Simulation summary

Q: What does r2SCAN with HSE06 band edges give for Ga-site Si (Si_Ga) in orthorhombic CdGaON [Pca21] (chemical potentials set by the host's decomposition products)?
A: The formation energy in the +1 charge state with the Fermi level at the valence band maximum is -1.30 eV and the formation energy in the 0 charge state with the Fermi level at the valence band maximum is 0.34 eV.

Task: estimate the r2SCAN with HSE06 band edges result for N on Se's site in Cu2MgSiSe3S [Cm] (site 4b at 0.12 0.23 0.74, in the growth that favours it most) (remark: further charges may be stable).
Answer: formation energy in the 0 charge state with the Fermi level at the valence band maximum 2.76 eV and formation energy in the -1 charge state with the Fermi level at the valence band maximum 3.27 eV

Q: What does r2SCAN with HSE06 band edges give for a missing O atom (Va_O) in monoclinic Sr2V2O7 (strontium pyrovanadate) [C2/m] (2c site (0, 0, 0.5), most favorable growth conditions for this defect) (remark: further charges may be stable)?
A: The formation energy in the +2 charge state with the Fermi level at the valence band maximum is -3.98 eV and the formation energy in the 0 charge state with the Fermi level at the valence band maximum is 3.87 eV.

Q: What does r2SCAN with HSE06 band edges give for a missing S atom (v_S) in orthorhombic SrCuScS3 [Cmcm] (Wyckoff position 8f (0, 0.37, 0.56), at the chemical potential limit most favorable to the defect) (remark: further charges may be stable)?
A: The formation energy in the +2 charge state with the Fermi level at the valence band maximum is 0.36 eV, the formation energy in the +1 charge state with the Fermi level at the valence band maximum is 1.41 eV and the formation energy in the 0 charge state with the Fermi level at the valence band maximum is 2.65 eV.

Task: estimate the r2SCAN with HSE06 band edges result for N on O's site in PtIn6Ge2O9 [Fm-3m] (site 32f at 0.35 0.35 0.35, in the growth that favours it most).
Answer: formation energy in the -1 charge state with the Fermi level at the valence band maximum 2.63 eV

Task: estimate the r2SCAN with HSE06 band edges result for interstitial F in YF3 [P-3c1] (in the growth that favours it most).
Answer: formation energy in the +1 charge state with the Fermi level at the valence band maximum 1.51 eV, formation energy in the 0 charge state with the Fermi level at the valence band maximum 2.33 eV and formation energy in the -1 charge state with the Fermi level at the valence band maximum 4.68 eV

Task: estimate the r2SCAN with HSE06 band edges result for Ga vacancy in CaGa2Se4 [Fddd] (site 32h at 0.08 0.3 0.25, in the growth that favours it most) (remark: further charges may be stable).
Answer: formation energy in the +2 charge state with the Fermi level at the valence band maximum 0.58 eV, formation energy in the +1 charge state with the Fermi level at the valence band maximum 1.00 eV, formation energy in the -1 charge state with the Fermi level at the valence band maximum 3.32 eV, formation energy in the -2 charge state with the Fermi level at the valence band maximum 4.59 eV and formation energy in the -3 charge state with the Fermi level at the valence band maximum 6.43 eV

Q: What does r2SCAN with HSE06 band edges give for Mg-site Li (Li_Mg) in chalcopyrite magnesium silicon phosphide [I-42d] (growth conditions giving the lowest defect formation energy) (remark: further charges may be stable)?
A: The formation energy in the +1 charge state with the Fermi level at the valence band maximum is 1.75 eV, the formation energy in the 0 charge state with the Fermi level at the valence band maximum is 1.19 eV and the formation energy in the -1 charge state with the Fermi level at the valence band maximum is 1.65 eV.

Q: What does r2SCAN with HSE06 band edges give for N-site C (C_N) in monoclinic Ca3AlN3 [P21/c] (4e (0.26, 0.62, 0.53), under optimal growth conditions for forming this defect)?
A: The formation energy in the +1 charge state with the Fermi level at the valence band maximum is 1.66 eV, the formation energy in the 0 charge state with the Fermi level at the valence band maximum is 2.58 eV and the formation energy in the -1 charge state with the Fermi level at the valence band maximum is 4.29 eV.

Q: What does r2SCAN with HSE06 band edges give for S on N's site in SrTiN2 [P4/nmm] (site 2c at 0.25 0.25 0.68, in the growth that favours it most) (remark: further charges may be stable)?
A: The formation energy in the 0 charge state with the Fermi level at the valence band maximum is 2.23 eV.

Q: What does r2SCAN with HSE06 band edges give for Ca on the Sn site (Ca_Sn) in rhombohedral CaSnO3 (calcium stannate) [R-3] (growth conditions giving the lowest defect formation energy) (remark: further charges may be stable)?
A: The formation energy in the 0 charge state with the Fermi level at the valence band maximum is 5.38 eV, the formation energy in the -1 charge state with the Fermi level at the valence band maximum is 5.48 eV and the formation energy in the -2 charge state with the Fermi level at the valence band maximum is 7.59 eV.

Task: estimate the r2SCAN with HSE06 band edges result for a missing O atom (v_O) in orthorhombic SrGaO(BO3) [Pbam] (Wyckoff position 8i (0.01, 0.23, 0.3), at the chemical potential limit that most favours the defect) (remark: further charges may be stable; By its imaginary polar vibration the perfect crystal would distort at 0 K, and these numbers are for the undistorted form).
Answer: formation energy in the +2 charge state with the Fermi level at the valence band maximum -4.80 eV, formation energy in the +1 charge state with the Fermi level at the valence band maximum -0.58 eV and formation energy in the 0 charge state with the Fermi level at the valence band maximum 1.81 eV

Q: What does r2SCAN+rVV10 with HSE06 band edges give for Al on the In site (Al_In) in CuAu-ordered In0.5Al0.5As (growth conditions giving the lowest defect formation energy)?
A: The formation energy in the 0 charge state with the Fermi level at the valence band maximum is 0.00 eV.

Task: estimate the r2SCAN with HSE06 band edges result for a missing Cu atom (v_Cu) in monoclinic YCuSe2 [P2/m] (growth conditions giving the lowest defect formation energy).
Answer: formation energy in the 0 charge state with the Fermi level at the valence band maximum 0.83 eV and formation energy in the -1 charge state with the Fermi level at the valence band maximum 0.86 eV

Q: What does r2SCAN with HSE06 band edges give for Pr on Ba's site in BaSi7N10 [Pc] (in the growth that favours it most)?
A: The formation energy in the +1 charge state with the Fermi level at the valence band maximum is -1.70 eV, the formation energy in the 0 charge state with the Fermi level at the valence band maximum is 2.22 eV, the formation energy in the -1 charge state with the Fermi level at the valence band maximum is 6.76 eV, the formation energy in the -2 charge state with the Fermi level at the valence band maximum is 11.41 eV and the formation energy in the -3 charge state with the Fermi level at the valence band maximum is 16.22 eV.

Task: estimate the r2SCAN with HSE06 band edges result for a Cd self-interstitial (Cd_i) in orthorhombic NaCdAs [Pnma] (growth conditions giving the lowest defect formation energy) (remark: further charges may be stable).
Answer: formation energy in the +2 charge state with the Fermi level at the valence band maximum 0.99 eV, formation energy in the +1 charge state with the Fermi level at the valence band maximum 1.22 eV and formation energy in the 0 charge state with the Fermi level at the valence band maximum 1.45 eV